First-principles data

Formula  Symmetry  Functional  Remark  Result
YZnAl4  F-43m, No. 216  mBEEF  -  unit cell volume (Z = 4) 457.0 Å³
Heusler LuCu2In  Fm-3m, No. 225  PBE  -  unit cell volume (Z = 4) 284.1 Å³
NaAgGe  Pnma, No. 62  r²SCAN  -  cell volume V (Z = 4) 247.7 Å³; volume per atom 20.64 Å³
Cu3Ni4HfV16O48  C2, No. 5  HSE06  -  volume of the conventional unit cell 1954 Å³; number of atoms in the cell 144
NbPt2Se4Te2  Cm, No. 8  rev-vdW-DF2  -  unit cell volume 418.2 Å³; number of atoms in the cell 18; volume per atom 23.23 Å³
PtAuAgIn  P42/mmc  HSE06  -  conventional cell volume (8 atoms) 140.0 Å³
Ru35BeO2  P3m1, No. 156  r²SCAN  -  unit cell volume 494.8 Å³; number of atoms in the cell 38
Ag4BeF4  I-42m  HSE06  -  unit cell volume 286.2 Å³; number of formula units Z 2
LiSrCdInSe4  I-4, No. 82  r²SCAN  -  volume of the unit cell (Z = 2) 431.8 Å³; volume per atom 26.99 Å³
NaTl2YBr6  P21/c, No. 14  r2SCAN+rVV10  -  unit cell volume 642.2 Å³; number of formula units Z 2; volume per atom 32.11 Å³
V3Pd2Pt  P4/mmm, No. 123  r²SCAN  -  unit-cell volume 83.52 Å³; number of formula units Z 1
Ge3CO8  C2, No. 5  SevenNet-0 (machine-learned potential)  -  unit-cell volume 379.7 Å³; number of atoms in the cell 24
Cs2NaBiCl6  Fm-3m  r2SCAN+rVV10  -  cell volume 1248 Å³; number of atoms in the cell 40
monoclinic InVO4  C2/m  r²SCAN  -  cell volume 662.9 Å³; number of atoms in the cell 48; volume per atom 13.81 Å³
Y17GaIr6O36  P1, No. 1  r2SCANh  -  unit cell volume 805.8 Å³; number of atoms in the cell 60
Ga3NAs2  I-4m2, No. 119  PET-OMat-S (machine-learned potential)  -  unit cell volume 229.6 Å³; number of formula units Z 2
fcc argon  -  rVV10  doubtful: two programs disagree under rVV10  unit cell volume 138.5 Å³; number of atoms in the cell 4; volume per atom 34.62 Å³
TiPtS4  P-3m1, No. 164  optB88-vdW  -  volume of the unit cell 117.1 Å³; number of atoms in the cell 6
IrGe2  I4/mcm, No. 140  PBEsol  -  volume of the conventional unit cell (12 atoms) 188.6 Å³
CoPtCu12  R-3  r²SCAN  not the ground state  conventional cell volume (hexagonal axes, Z = 3) 495.6 Å³
Ti4O  Pmmm, No. 47  r²SCAN  -  unit cell volume (Z = 3) 211.6 Å³
carborundum  P3m1, No. 156  GFN1-xTB (tight binding)  -  volume of the unit cell (6 atoms) 70.80 Å³
RbKCl2  Fm-3m  r²SCAN  -  conventional cell volume (16 atoms) 459.2 Å³; volume per atom 28.70 Å³
Ba14AcBi6In6PaO42  R-3, No. 148  r2SCANh  -  unit-cell volume (hexagonal axes) 3255 Å³; number of formula units Z 3